First-principles data

When CuLa2SbSe5 (space group Pnma) is calculated with r2SCAN+rVV10, the static εr is 37.6.

We ran r2SCAN+U, with HSE06's ε∞ on TiCuGd2O6 (space group P21/c) and found that its static εr is 29.2.

When SnSrK2S4 (space group I-42m) (-3% equibiaxial strain in (001)) is calculated with r2SCAN, the static εr is 9.0.

We ran r2SCAN on HfAsO4F (space group C2/m) and found that its static εr is 11.5.

We ran r2SCAN on beta-calcium tetraborate and found that its static εr is 11.3.

We ran r2SCAN on RhLa3O6 (space group R-3) and found that its static εr is 17.0.

We ran PBEsol on PtPdCa2H8 (space group C2/m) and found that its static εr is 15.7.

We ran r2SCAN on SnSr2O2S2 (space group C2/m) and found that its static εr is 17.4.